DFT results

TbFe₆Ge₆ (Cmcm) by DFT-PBE => cell volume V (52 atoms) 740.5 Å³, volume per atom 14.24 Å³
In₂Ga₂AlSb₃As₂ (Cm) by DFT-PBE => cell volume V (20 atoms) 596.5 Å³
GaP (P6̄m2) by DFT-r2SCAN => cell volume V (Z = 1) 34.82 Å³
CoCuAu₂In₂ (C2/m) by DFT-r2SCAN => cell volume V 224.4 Å³, number of formula units Z 2, volume per atom 18.70 Å³
Y₃GaN₂ (P6₃/mmc) by DFT-r2SCAN => cell volume V 216.5 Å³, number of formula units Z 2
Cd₂ZnSe₃ (I4̄m2) by DFT-PBE => cell volume V 331.5 Å³, number of formula units Z 2, volume per atom 27.63 Å³
LiAlSi (Pnma) by LAK => cell volume V (12 atoms) 205.7 Å³
K₂CuBr₂Cl₂ (Cmmm) by r2SCAN+rVV10 => cell volume V (14 atoms) 420.6 Å³
VB₄ (Pnnm) by DFT-r2SCAN => cell volume V 78.20 Å³, number of atoms in the cell 10
SrAuZn (Imma) by DFT-PBEsol => cell volume V 258.8 Å³, number of atoms in the cell 12
ScGe₂F₇ (C2) by r2SCAN+D4 => cell volume V (Z = 2) 299.6 Å³
CaZn₃Ga (I4mm) by DFT-PBEsol => cell volume V (Z = 2) 182.8 Å³, volume per atom 18.28 Å³
YAgGa (C2/m) by BEEF-vdW => cell volume V 260.6 Å³, number of atoms in the cell 12, volume per atom 21.72 Å³
KMnVO₄ (R3̄) by r2SCAN+U => cell volume V (hexagonal axes, Z = 6) 669.9 Å³, volume per atom 15.95 Å³
Mg2Hf2Sc (I4/mmm) by DFT (LDA) => cell volume V 207.1 Å³, number of atoms in the cell 10
PdIr2Si2 (P-3m1) by optB88-vdW => cell volume V 75.55 Å³, number of formula units Z 1
Pb5C3Ge2 (P3m1) by rev-vdW-DF2 => cell volume V 251.8 Å³, number of formula units Z 1
Mg₄CdTe₅ (I4̄m2) by HSE06+D3 => cell volume V 646.2 Å³, number of formula units Z 2
Sr3Co2O6 (C2/m) by r2SCAN+U => cell volume V 299.4 Å³, number of formula units Z 2, volume per atom 13.61 Å³
Ca₂Cu₃Si₅ (Pm) by DFT-r2SCAN => cell volume V (Z = 1) 163.9 Å³, volume per atom 16.39 Å³
ordered Mg₀.₅Hg₀.₅S (Cm) by DFT-PBEsol => cell volume V (8 atoms) 173.5 Å³
GeBi₄Te₇ (P3̄m1) by rev-vdW-DF2 => cell volume V (Z = 1) 400.2 Å³
Fr₂Na₃Br₅ (C2/m) by r2SCAN+rVV10 => cell volume V 701.5 Å³, number of atoms in the cell 20
Sr₂Au₂O₇ (Imma) by DFT-r2SCAN => cell volume V (44 atoms) 592.7 Å³, volume per atom 13.47 Å³